{"formula": "SnLi12Sb3", "sg": "Pm-3m, No. 221", "xc": "DFT-r2SCAN", "density [g/cm³]": 3.34, "energy above competing phases [meV/atom]": 31, "cohesive energy [eV/atom]": 2.49, "states at Fermi level [per eV per atom]": 0.30}
{"formula": "Tl2Pd", "sg": "I4/mcm, No. 140", "xc": "DFT-r2SCAN", "density [g/cm³]": 12.66, "energy above competing phases [meV/atom]": 3, "cohesive energy [eV/atom]": 2.92, "states at Fermi level [per eV per atom]": 0.40}